Simulation summary

## trigonal CsSbP2O8 (P-3, trigonal), substitutional chlorine impurity at the oxygen site, Wyckoff position 2d (1/3, 2/3, 0.15), most favorable growth conditions for the defect
r2SCAN with HSE06 band edges results
ΔEf(q = +1) with the Fermi energy at the VBM: -1.42 eV
ΔEf(q = -1) with the Fermi energy at the VBM: 5.30 eV

## KCuZrSe3 (Cmcm)
r2SCAN meta-GGA results
3p-projected electron count per K site in the occupied bands: 6.0
centroid of the occupied K 3p PDOS (E_VBM = 0): -14.41 eV
3d-projected electron count per Cu site in the occupied bands: 9.7
centroid of the occupied Cu 3d PDOS (E_VBM = 0): -2.50 eV
4d-projected electron count per Zr site in the occupied bands: 2.7
4p-projected electron count per Se site in the occupied bands: 4.8

## orthorhombic Ni2PrSiGe (Cmcm, orthorhombic)
DFT (PBEsol) results
remark: not the ground state
atomic volume: 15.6 Å³/atom

## In3Ga2P2Sb3 (R3m)
r2SCAN+SOC results
remark: doubtful: it includes the strain energy of another functional's geometry
formation energy: -0.21 eV atom⁻¹